DFT results

Crystal; Space group; Method; Mean-field ordering temperature [K]; Curie-Weiss temperature θCW [K]
intermetallic Hf2Co2Ir; P4/mbm, no. 127; r2SCAN; 485; 474